First-principles data

We ran r2SCAN on a-TaYO4 in contact with GaN (remark: a learned potential made the glass) and found that its insulator density is 6.546 g/cm³ and its insulator ε∞ is 3.909.
When amorphous Ta0.7Si0.3O2.35 on GaN is calculated with r2SCAN (remark: a learned potential made the glass), the insulator density is 5.440 g/cm³ and the insulator ε∞ is 3.288.
We ran r2SCAN on a-Hf0.8Al0.2O1.9 in contact with GaAs (remark: a learned potential made the glass; this method failed its lab check) and found that its insulator density is 7.823 g/cm³ and its insulator ε∞ is 3.777.
We ran r2SCAN on a-Al0.9Tm0.1O1.5 in contact with 4H-SiC (remark: a learned potential made the glass) and found that its insulator density is 3.65 g/cm³ and its insulator ε∞ is 2.75.
We ran r2SCAN on a-Lu2O3 in contact with GaN (remark: a learned potential made the glass) and found that its insulator density is 9.266 g/cm³ and its insulator ε∞ is 3.665.
We ran r2SCAN on a-Hf0.8Be0.2O1.8 in contact with Si (remark: a learned potential made the glass; this method failed its lab check) and found that its insulator density is 8.361 g/cm³ and its insulator ε∞ is 3.982.
We ran r2SCAN on a-Hf0.9Er0.1O1.95 in contact with GaN (remark: a learned potential made the glass) and found that its insulator density is 9.007 g/cm³ and its insulator ε∞ is 4.079.
We ran r2SCAN on a-La0.9Al0.1O1.5 in contact with GaN (remark: a learned potential made the glass) and found that its insulator density is 5.835 g/cm³ and its insulator ε∞ is 4.055.